First-principles data

According to SevenNet-0 (machine-learned potential), tetragonal Ru2CaSrO6 (I-42m) has a unit cell volume (20 atoms) of 243.6 Å³ and a volume per atom of 12.18 Å³. At the PBE level, rhombohedral Pt2Co3Fe5 (R-3m) shows a unit-cell volume (hexagonal axes) of 382.4 Å³, a number of atoms in the cell of 30 and a volume per atom of 12.75 Å³. At the PBEsol level, ScGa2 (P6/mmm) shows a conventional cell volume (Z = 1) of 51.18 Å³ and a volume per atom of 17.06 Å³. According to PET-OMAD-S (machine-learned potential), orthorhombic Rh2Ta (Pnma) has a cell volume (12 atoms) of 177.0 Å³. According to r2SCAN, rhombohedral Cd6S5Se (R3m) has a unit-cell volume (hexagonal axes, Z = 3) of 938.3 Å³. According to PBEsol, BaLaNi2S6 (Fm-3m) has a unit cell volume (Z = 4) of 741.3 Å³. According to r²SCAN+rVV10, cubic ZrHfSr2O6 (Fm-3m) has a conventional cell volume of 560.5 Å³, a number of formula units Z of 4 and a volume per atom of 14.01 Å³. According to GFN1-xTB (tight binding), trigonal AlB5N6 (P3m1) has a cell volume V (12 atoms) of 81.14 Å³. At the r2SCAN level, rhombohedral Cu2AgSr (R3m) shows a unit cell volume (hexagonal axes) of 259.5 Å³, a number of atoms in the cell of 12 and a volume per atom of 21.63 Å³. According to r2SCAN, InZr2TiN5 (Pnma) has a volume of the unit cell of 501.5 Å³ and a number of formula units Z of 4. According to r2SCAN, tetragonal Al2BeS4 (I-42m) has a unit cell volume (14 atoms) of 269.2 Å³ and a volume per atom of 19.23 Å³. According to r²SCAN+U, In2NpCl6 (P42/mnm) has a unit cell volume (18 atoms) of 651.8 Å³ and a volume per atom of 36.21 Å³.